Computed values

Ba2Ir4GaGe4 [Cmcm] by r²SCAN => EFG tensor eigenvalue Vzz for Ba 13.9 ×10²¹ V/m², EFG asymmetry (Ba) 0.29, Ba NQCC (absolute value) 79.3 MHz, highest pure quadrupole resonance frequency of barium 40.2 MHz, EFG tensor eigenvalue Vzz for Ga -11.0 ×10²¹ V/m², EFG asymmetry (Ga) 0.53
BiSAt [No. 11] by r2SCAN+rVV10 => EFG tensor eigenvalue Vzz for Bi -13.5 ×10²¹ V/m², EFG asymmetry (Bi) 0.53, Bi NQCC (absolute value) 138 MHz, highest pure quadrupole resonance frequency of bismuth 22.4 MHz, EFG tensor eigenvalue Vzz for S -3.47 ×10²¹ V/m², EFG asymmetry (S) 0.38
Lu3Rh9Sn3Si2 [P-62m] by r²SCAN => EFG tensor eigenvalue Vzz for Lu -2.23 ×10²¹ V/m², EFG asymmetry (Lu) 0.99, Lu NQCC (absolute value) 188 MHz, highest pure quadrupole resonance frequency of lutetium 36.1 MHz, EFG tensor eigenvalue Vzz for Sn 3.26 ×10²¹ V/m², EFG asymmetry (Sn) 0.93
Sr3AcSb2N [No. 71] by r2SCAN+rVV10 => EFG tensor eigenvalue Vzz for N 4.35 ×10²¹ V/m², EFG asymmetry (N) 0.95, N NQCC (absolute value) 2.15 MHz, highest pure quadrupole resonance frequency of nitrogen 2.13 MHz